Computed values

crystal; space group; theory; remark; result
C5H6F6O2; P1; r²SCAN+rVV10 shifted to the HSE06 gap; -; "onset of direct absorption at 1 per μm 7.79 eV; theoretical onset above band gap 0.08 eV; onset of direct absorption at 10 per μm 8.72 eV; direct absorption at 589 nm 0.00 per μm; efficiency of an ideal solar cell 0.5 μm thick by direct absorption 0.0 %"
Pt3Ge2; Pnma; r2SCAN meta-GGA; without LO-TO splitting; highest zone-center phonon frequency 246 cm⁻¹
AuAgCs2Cl6; I4/mmm, #139; r²SCAN+rVV10; -; distance to the next valence band 1.11 eV
RhZnF6; P-31c, #163; r2SCAN meta-GGA; -; mean electron effective mass 34.00 electron masses
Heusler GaNbNi2; -; MACE-MPA-0 (a learned potential that was trained on PBE), at its own relaxed structure and not DFT's; -; formation energy -0.3 eV per atom
P-62m Pd2Si(11-21) on P-31m BaSb2O6(11-20); -; r²SCAN+rVV10; -; "shortest distance across 1.60 Å; interface dipole -0.0892 eV"
hexagonal BeO(10-10) on top of high-temperature hexagonal BaAl2O4(0001); -; r²SCAN+rVV10; -; "work of separation 2.45 J/m²; shortest distance across 1.63 Å; interface dipole 1.32 eV"
RhNi4Nb; F-43m, #216; r2SCAN meta-GGA; -; "electrons per atom (filled shells, Nb 4d) 4.3; band centre from the Fermi level (filled shells, Nb 4d) -2.89 eV; electrons per atom (filled shells, Ni 3d) 8.8; band centre from the Fermi level (filled shells, Ni 3d) -2.23 eV; electrons per atom (filled shells, Rh 4d) 8.3; band centre from the Fermi level (filled shells, Rh 4d) -2.64 eV"